With vdW-DF2, we obtain for Zr2NbTe6 (C2/m) a unit cell volume (Z = 2) of 621.6 Å³.
Calculations on RuAg2O2F4 (#12) with r2SCAN yield a conventional cell volume (18 atoms) of 262.2 Å³ and a volume per atom of 14.57 Å³.
Calculations on Ga5B2N7 (R3m) with GFN1-xTB (tight binding) yield a unit-cell volume (hexagonal axes, 42 atoms) of 445.8 Å³.
With r2SCAN, we obtain for CoPt5Bi (#123) a cell volume V (Z = 1) of 121.0 Å³.
Calculations on Rb2PdTe2 (#71) with PBEsol yield a unit-cell volume of 342.2 Å³ and a number of atoms in the cell of 10.
Calculations on RbSr2La2BiCu3O10 (#2) with r2SCAN yield a volume of the unit cell (Z = 2) of 576.1 Å³.
With PBEsol, we obtain for cubic CdF2 a unit cell volume of 156.1 Å³ and a number of formula units Z of 4.
With r2SCAN, we obtain for CsRbNaAs (#186) a unit-cell volume (8 atoms) of 307.3 Å³ and a volume per atom of 38.41 Å³.
Calculations on NaTl3Li4S4 (#215) with PET-OMAD-S+D3(BJ) (machine-learned potential) yield a volume of the conventional unit cell (12 atoms) of 272.7 Å³ and a volume per atom of 22.73 Å³.
With PBEsol, we obtain for Na4HgSb2 (#166) a unit-cell volume (hexagonal axes, 21 atoms) of 697.7 Å³.
Calculations on KCdP (#194) with r2SCAN yield a unit cell volume (6 atoms) of 166.6 Å³.
With MACE-MPA-0 (machine-learned potential), we obtain for Au3Cu3Sn5Sb (P3m1) a conventional cell volume (Z = 1) of 261.0 Å³.
With LDA, we obtain for seifertite (SiO2) a volume of the unit cell (12 atoms) of 90.64 Å³.
With r2SCAN, we obtain for Ag4Au3In (#12) a volume of the conventional unit cell (Z = 2) of 286.9 Å³.
Calculations on FrCsAgScCl6 (#216) with PBEsol yield a unit cell volume of 1107 Å³ and a number of atoms in the cell of 40.
Calculations on ZrNbN2 (#141) with PET-MAD-S 1.6 (machine-learned potential) yield a volume of the conventional unit cell (Z = 4) of 183.8 Å³ and a volume per atom of 11.49 Å³.
With r2SCAN+rVV10, we obtain for Pb27RhTi2O33 (#1) a cell volume of 1144 Å³ and a number of formula units Z of 1.
Calculations on Sn4Se3Te (#47) with PBEsol yield a unit cell volume of 220.2 Å³ and a number of atoms in the cell of 8.
Calculations on SrAg5In (#119) with AM05 yield a cell volume of 284.7 Å³ and a number of atoms in the cell of 14.
Calculations on ZrMnSb (P4/nmm) with r2SCAN yield a volume of the unit cell (Z = 2) of 113.9 Å³.
With SOGGA11-X, we obtain for InAl5As3Bi3 (P3m1) a unit cell volume (12 atoms) of 341.1 Å³ and a volume per atom of 28.43 Å³.
With r2SCAN, we obtain for MoAl2 (#191) a volume of the conventional unit cell of 44.88 Å³ and a number of formula units Z of 1.
Calculations on RhO(OH) (#160) with r2SCAN+rVV10 yield a unit cell volume (hexagonal axes, Z = 3) of 110.0 Å³.
With r2SCAN, we obtain for LaRhH3 (#221) a volume of the conventional unit cell of 54.35 Å³ and a number of atoms in the cell of 5.
With PBE, we obtain for fcc Cu a volume of the conventional unit cell (4 atoms) of 47.53 Å³.
With LDA, we obtain for BaSrHfZrO6 (#216) a unit-cell volume (40 atoms) of 556.5 Å³.
With PBEsol, we obtain for CrW2CN2 (Amm2) a unit cell volume of 113.5 Å³ and a number of atoms in the cell of 12.
Calculations on AuTa2F12 (#2) with r2SCAN+rVV10 yield a cell volume of 212.7 Å³ and a number of atoms in the cell of 15.
With SevenNet-0 (machine-learned potential), we obtain for Ca2TaIr4Si3 (#115) a volume of the unit cell (10 atoms) of 177.5 Å³.
With r2SCAN+U, we obtain for IrVO4 (#109) a conventional cell volume of 246.5 Å³ and a number of formula units Z of 4.
Calculations on In4Te2SeS (#160) with r2SCAN+D3(BJ) yield a cell volume (hexagonal axes) of 760.8 Å³ and a number of atoms in the cell of 24.
Calculations on TaV5W2 (#139) with r2SCAN+SOC yield a volume of the unit cell (Z = 2) of 231.5 Å³.